DFT results

Mg13Pt2 (P-1) was studied in r²SCAN, where its density of states at the Fermi level with spin-orbit coupling equals 0.35 per eV per atom and its spin-orbit-corrected cohesive energy E_coh equals 2.45 eV atom⁻¹.